Q: What does DFT-HSE06 give for DyVO4 (I41/amd)?
A: The volume of the unit cell is 317.5 Å³ and the number of formula units Z is 4.

Q: What does DFT-r2SCAN give for CuTaS2 (#186)?
A: The volume of the unit cell (Z = 2) is 129.5 Å³.

Task: estimate the DFT-r2SCAN result for TiMo2Si2C5 (#160).
Answer: volume of the unit cell (hexagonal axes, 30 atoms) 353.8 Å³ and volume per atom 11.79 Å³

Q: What does DFT-r2SCAN give for YMnAs2 (#11)?
A: The volume of the unit cell (Z = 2) is 157.7 Å³.

Q: What does r²SCAN+rVV10 give for YAlTe3 (#40)?
A: The volume of the unit cell (Z = 4) is 722.6 Å³.

Q: What does DFT-PBEsol give for Heusler MnRh2Al?
A: The volume of the unit cell (16 atoms) is 211.5 Å³.

Task: estimate the PET-OMAD-S (machine-learned potential) result for BaP4 (P21/c) (remark: doubtful: it relaxed to a cell whose proportions differ from the given one's by over 8%).
Answer: volume of the unit cell 264.8 Å³ and number of atoms in the cell 10

Q: What does DFT-r2SCAN give for FeCr2Se4 (#12)?
A: The volume of the unit cell is 276.7 Å³ and the number of atoms in the cell is 14.

Task: estimate the r²SCAN+rVV10 result for MgZnHf2O6 (#146).
Answer: volume of the unit cell (hexagonal axes) 341.9 Å³, number of formula units Z 3 and volume per atom 11.40 Å³

Q: What does DFT-r2SCAN give for 2H-gallium(III) phosphide?
A: The volume of the unit cell is 80.99 Å³ and the number of atoms in the cell is 4.

Q: What does DFT-r2SCAN give for La2Ni2I (#166)?
A: The volume of the unit cell (hexagonal axes) is 392.9 Å³ and the number of formula units Z is 3.

Q: What does BEEF-vdW give for NiOBr (Pmmn)?
A: The volume of the unit cell (6 atoms) is 106.6 Å³.

Q: What does AM05 give for Heusler MnRh2Ge (#225)?
A: The volume of the unit cell is 214.6 Å³ and the number of atoms in the cell is 16.

Task: estimate the DFT-r2SCAN result for magnesium sulphate (#31).
Answer: volume of the unit cell 128.4 Å³ and number of formula units Z 2

Q: What does DFT-PBE give for NaLi3GeO4 (#11)?
A: The volume of the unit cell is 193.1 Å³ and the number of atoms in the cell is 18.

Task: estimate the BLYP result for ω-tantalum metal.
Answer: volume of the unit cell (3 atoms) 57.98 Å³ and volume per atom 19.33 Å³

Q: What does DFT-HSE06 give for ScAl2Si (#139)?
A: The volume of the unit cell is 133.6 Å³ and the number of atoms in the cell is 8.

Q: What does DFT-r2SCAN give for BaCu2Te2 (#62)?
A: The volume of the unit cell is 517.0 Å³ and the number of atoms in the cell is 20.

Q: What does r²SCAN+rVV10 give for tin(II) sulfide (#87)?
A: The volume of the unit cell (16 atoms) is 466.7 Å³.

Task: estimate the DFT-PBEsol result for YIrFeB2 (#119).
Answer: volume of the unit cell 128.6 Å³ and number of atoms in the cell 10

Q: What does DFT-PBEsol give for Y2In2AlN5 (#166)?
A: The volume of the unit cell (hexagonal axes, 30 atoms) is 372.0 Å³ and the volume per atom is 12.40 Å³.

Q: What does DFT-HSE06 give for Ti2NiAl3 (#156)?
A: The volume of the unit cell (Z = 1) is 92.40 Å³.

Q: What does rev-vdW-DF2 give for defect chalcopyrite HgGa2S4 (I-4)?
A: The volume of the unit cell is 318.2 Å³, the number of formula units Z is 2 and the volume per atom is 22.73 Å³.

Q: What does DFT-HSE06 give for LiGaGe2N4 (#121)?
A: The volume of the unit cell (Z = 2) is 173.1 Å³.